When AgVS2 (P-6m2, hexagonal) is calculated with r2SCAN, the in-plane (ab) hole effective mass is 1.6 m_0 and the hole mass parallel to the c-axis is 2.1 m_0.
When C4Cl3CoO4Ge (R3) is calculated with rVV10 (remark: without LO-TO splitting), the highest Γ-point phonon frequency is 2082 cm-1.
When CaCuF4 (I4/mcm, tetragonal) is calculated with r2SCAN, the magnetic moment is 0.0 μB/atom.
When HfPdAgAl (F-43m, cubic) (pressure: 20 GPa) is calculated with PBEsol (remark: without LO-TO splitting), the highest Γ-point phonon frequency is 284 cm-1.
When a (010) slab of Pb4SnSSe4 (C2/m, monoclinic) (8.5 Å thick layer) is calculated with HSE06, the calculated energy band gap is 1.5 eV.
We ran r2SCAN on La3Pt3Ge (C2/m, monoclinic) and found that its calculated energy band gap is 0.0 eV.
When MnPd4Zn (C2/m, monoclinic) is calculated with r2SCAN with spin–orbit coupling, the magneto-crystalline anisotropy energy density K_MCA is 0.071 MJ/m³ and the E_MCA is 0.039 meV per magnetic atom.
When YScWO6 (P-31c) is calculated with HSE06, the high-frequency relative permittivity is 4.17, the refractive index is 2.04, the birefringence is 0.166, the electronic zero-frequency reflectivity R(0) is 0.117 and the α_el is 14.1 Å³ per formula unit.
We ran r2SCAN on Ta3Ni20B6 (Fm-3m, cubic) and found that its ε′(633 nm) is 0.71 and its imaginary permittivity ε″ at 633 nm is 31.
We ran r2SCAN on SrLa2Zn9 (R-3m, rhombohedral) and found that its size of the La NMR quadrupolar coupling C_Q is 31.3 MHz and its highest zero-field quadrupole resonance frequency of the La nuclei is 6.71 MHz.
We ran r2SCAN on Y8In2Ga (C2/m, monoclinic) and found that its asymptotic Curie temperature is 69 K.
When Ho4BS3 (Cmmm, orthorhombic) is calculated with r2SCAN, the shear modulus is 67 GPa and the elastic modulus (E) is 163 GPa.
When a N_O center in cubic Sc2O3 (Ia-3, cubic) is calculated with HSE06 (remark: shallow levels aren't counted), the q_max (most positive stable charge) is 4 e and the lowest stable charge state is -1 e.
When a N_O center in ZnTi(BO3)2 (P2_1/c, monoclinic) (4e site at (0.48, 0.54, 0.76), most favorable growth conditions for the defect) is calculated with r2SCAN with HSE06 band edges, the defect formation energy at mid-gap is 2.67 eV.
We ran r2SCAN+rVV10 on C8H8AgF3N4O3S (P-1, triclinic) and found that its elastic tensor component C44 is 11.3 GPa, its elastic tensor component C55 is 8.9 GPa, its elastic tensor component C66 is 6.2 GPa, its elastic tensor component C14 is 1.2 GPa, its elastic tensor component C15 is -0.2 GPa and its elastic tensor component C16 is 1.3 GPa.
When electrons in Sr3Y2O6 (I4/mmm) is calculated with r2SCAN with spin–orbit coupling, the maximum PF/τ at 300 K is 3.3 ×10¹⁰ W/(m K² s), the maximum PF/τ at 600 K is 10 ×10¹⁰ W/(m K² s) and the maximum PF/τ at 900 K is 19 ×10¹⁰ W/(m K² s).
When CsLuW2O8 (P2/c) (at 600 K) is calculated with r2SCAN, the third-order anharmonic force in classically sampled thermal configurations as a percent of the harmonic force is 20, the percentage contribution of four-phonon processes to the scattering of heat-carrying phonons is 18 and the coherence contribution to lattice thermal conductivity in percent is 35.
When largely disordered Tl3Ni on amorphous ZrO2 is calculated with r2SCAN (remark: a learned potential made the glass; this method failed its lab check), the effective work function of the metal on the dielectric is 3.798 eV.
We ran r2SCAN with HSE06's shift on amorphous Si11Se81Te8 (remark: a learned potential made the glass; this method failed a lab check: Tauc gap, between like materials) and found that its calculated optical band gap (Tauc) is 1.377 eV.
When B2AsP (I-42d, tetragonal) is calculated with G0W0@r2SCAN (with r2SCAN's spin-orbit coupling added), the calculated G0W0+SOC direct band gap is 2.21 eV and the calculated difference between the direct and fundamental band gaps (G0W0+SOC) is 0.20 eV.
When KN3 (R-3m, rhombohedral) is calculated with GW (G0W0@r2SCAN), the calculated direct band gap is 7.545 eV.
We ran r2SCAN on Cs3LiP2O7 (C222_1, orthorhombic) and found that its Li-site V_zz is -0.124 ×10²¹ V/m², its EFG asymmetry parameter η at the Li site is 0.81, its size of the Li NMR quadrupolar coupling C_Q is 0.120 MHz, its highest zero-field quadrupole resonance frequency of the Li nuclei is 0.066 MHz, its P-site V_zz is 6.58 ×10²¹ V/m² and its EFG asymmetry parameter η at the P site is 0.08.
We ran r2SCAN with spin–orbit coupling on C7H10AgClN2O4 (P-1, triclinic) and found that its SOC-induced valence-band spin splitting is 0.00 meV, its α (VB spin splitting) is 0.00 eV Å, its conduction band spin-splitting energy is 0.00 meV and its k-linear conduction-band spin-splitting coefficient is 0.00 eV Å.
When MgB2GeO6 (R-3) (at 8 GPa) is calculated with TM, the median energy of optical excitations is 12.12 eV.
We ran r2SCAN+U on a (110) slab of Ba3Fe2TiO8 (P4/mmm, tetragonal) (remark: may be polar) and found that its surface energy is 2.3 J m⁻².
We ran BLYP on tremolite Ca2Mg5Si8O22(OH)2 and found that its cell parameter a is 10.095 Å, its unit cell dimension b is 18.354 Å, its c-axis lattice parameter is 5.383 Å and its lattice parameter β is 103.97 deg.
When Cs2SeS4 (C2/m, monoclinic) is calculated with r2SCAN+rVV10, the mean atomic volume is 30 Å³ per atom.
When a (100) slab of zincblende InN (terminated by a half layer of In, with N beneath) is calculated with r2SCAN, the workfunction is 4.4 eV.
When Zn3Mn3O8 (C2/m, monoclinic) is calculated with r2SCAN+U, the valence-band effective DOS at 300 K is 3.7e+19 per cm³, the energy separation to the next valence band of the same spin is 0.08 eV and the separation of the valence-band edges of the two spin channels is 1.35 eV.
We ran r2SCAN on LaC8 (P6/mmm, hexagonal) and found that its elastic tensor component C11 is 721 GPa, its elastic tensor component C12 is 97.0 GPa, its elastic tensor component C13 is 30.8 GPa, its elastic tensor component C33 is 201 GPa and its elastic tensor component C44 is 19.3 GPa.
When In2SnN (P63/mmc) is calculated with HSE06, the density of states N(E) averaged over approximately E_F ± 0.2 eV is 0.378 states/eV per atom.
We ran PBEsol on RbLiHgTe2 (I-4m2, tetragonal) and found that its frequency of the lowest Γ-point optical mode (negative values denote imaginary frequencies) is 45.62 cm-1.